Simulation summary

monoclinic Ag5Au4Zn2 (P2/m)
functional: r²SCAN
unit cell volume (11 atoms): 188.4 Å³
volume per atom: 17.13 Å³

Pt2TiTeSe5 (Cm)
functional: WC
unit-cell volume (Z = 2): 392.4 Å³

monoclinic CoPtNiAl3 (C2/m)
functional: MACE-MPA-0 (machine-learned potential)
volume of the unit cell (24 atoms): 308.2 Å³

orthorhombic FeRh14Zn (Amm2)
functional: r²SCAN
volume of the unit cell: 436.8 Å³
number of atoms in the cell: 32

rhombohedral KBiTi2O6 (R3)
functional: r²SCAN
cell volume (hexagonal axes): 371.0 Å³
number of atoms in the cell: 30

monoclinic Cs6Au5Br (C2/m)
functional: r²SCAN
unit cell volume (24 atoms): 1159 Å³

rhombohedral PbSi3 (R3m)
functional: GGA-PBE
volume of the unit cell (hexagonal axes): 305.3 Å³
number of formula units Z: 3

tetragonal BaZnGa2Ge (I-4m2)
functional: DFT-LDA
volume of the conventional unit cell: 209.5 Å³
number of formula units Z: 2

cubic RbNa2As (Fm-3m)
functional: SevenNet-l3i5 (machine-learned potential)
unit-cell volume (Z = 4): 439.9 Å³
volume per atom: 27.49 Å³

monoclinic NbMo3SSe7 (Pm)
functional: rev-vdW-DF2
conventional cell volume: 245.6 Å³
number of formula units Z: 1

cubic Li3IrPd4Cd4In4 (Fm-3m)
functional: rev-vdW-DF2
unit cell volume (128 atoms): 2205 Å³

tetragonal ScPd2Ga7 (I4/mmm)
functional: r²SCAN
cell volume V: 343.5 Å³
number of atoms in the cell: 20

orthorhombic MoW2Co (Ama2)
functional: HSE
unit-cell volume: 235.7 Å³
number of formula units Z: 4

Mg2Ni2Sn (P4/mbm)
functional: r²SCAN
unit cell volume: 165.4 Å³
number of formula units Z: 2
volume per atom: 16.54 Å³

triclinic C12H12N2Te2 (P-1)
functional: r²SCAN+rVV10
unit cell volume (28 atoms): 313.3 Å³

VMoFe (P4/nmm)
functional: GGA-PBEsol
unit cell volume (6 atoms): 78.19 Å³
volume per atom: 13.03 Å³

hexagonal LaAuSb (P6_3/mmc)
functional: r²SCAN
volume of the conventional unit cell (Z = 4): 325.3 Å³

trigonal Sn5Pb4Si3 (P3m1)
functional: PET-OMat-S (machine-learned potential)
unit cell volume: 412.4 Å³
number of atoms in the cell: 12
volume per atom: 34.37 Å³

Cs2CdGeS4 (I-4)
functional: HSE
conventional cell volume: 498.3 Å³
number of atoms in the cell: 16

cubic Y4Sb2Te3 (P-43m)
functional: GGA-PBEsol
conventional cell volume: 345.9 Å³
number of atoms in the cell: 9

monoclinic Ti8MnWCo2 (C2/m)
functional: GGA-PBEsol
unit-cell volume (Z = 2): 343.4 Å³

hexagonal YZrB4 (P6/mmm)
functional: GGA-PBEsol
cell volume (Z = 1): 65.33 Å³

rhombohedral BaSc2FeO6 (R-3)
functional: r²SCAN
volume of the conventional unit cell (hexagonal axes, Z = 3): 397.6 Å³

monoclinic Y6ScInN8 (P2/m)
functional: r²SCAN
cell volume V (16 atoms): 224.2 Å³